First-principles data

compound & space group & case & method & remark & average electron effective mass [m₀] & measured \\
\hline
K6Na3AlSb4 & P63/mmc & - & r2SCAN+rVV10 & - & 0.25 & - \\
C8H12N2O4S2Zn & P21 & - & r2SCAN+rVV10 & - & 7.80 & - \\
Sc6AsN5 & P31m & - & PBEsol & - & 1.11 & - \\
NaCl-type baria & - & shear strain of +4.5% between the [001] and [110] directions & sX-LDA & doubtful & 0.48 & unstrained BaO (phase not stated): electron mass = 0.86 m_e (500 to 700 K, polaron, Hall mobility) \\
cation-ordered orthorhombic zinc titanium nitride & - & - & r2SCAN & - & 1.10 & - \\
MnVO4 & Imma & - & r2SCAN+U & - & 1.60 & - \\
CsRb3Ag2P2 & Pm & - & r2SCAN+rVV10 & - & 0.42 & - \\
Pb3SnS3Se & R3m & - & r2SCAN & doubtful & 0.14 & - \\
Rb2Zn3PdF12 & R-3m & - & r2SCAN & - & 7.20 & - \\
ordered Mg0.25Cd0.25Zn0.5S & I-42m & - & r2SCAN+D3(BJ) & - & 0.21 & - \\
Ba2Zn(PO4)2 & C2/m & - & r2SCAN & - & 0.60 & - \\
SrV3O7 & Pmmn & - & r2SCAN+U & - & 10.00 & - \\
Hg2SnSe4 & I-4 & - & r2SCAN+rVV10 & - & 0.09 & - \\
NbSeBr3 & P2/c & - & r2SCAN+rVV10 & - & 1.80 & - \\
CuAlO2 & Pna21 & - & optPBE-vdW & - & 0.60 & - \\
thortveitite-type zinc pyrovanadate & - & -3% biaxial strain parallel to (001) & r2SCAN & - & 1.42 & - \\
strontium zincate (SrZnO2) & R-3m & - & vdW-DF2 & - & 0.48 & - \\
Rb2LaNb2O7Cl & P4/mmm & - & r2SCAN & - & 0.57 & - \\
Li6Fe2O7 & P-1 & - & r2SCAN+U & - & 3.20 & - \\
Ca4AsCl5 & C2/m & - & r2SCAN+rVV10 & - & 0.55 & - \\
Ca4Mn2Al2O11 & Fmmm & - & r2SCAN+U & - & 0.59 & - \\
NpBr3Cl & Pmma & - & r2SCAN+rVV10 & - & 15.00 & - \\
Cs2Pa2S5 & Cmce & - & r2SCAN+rVV10 & - & 6.90 & - \\
ordered PbMgS0.5Se1.5 & P4mm & at 6 GPa & WC & - & 0.24 & - \\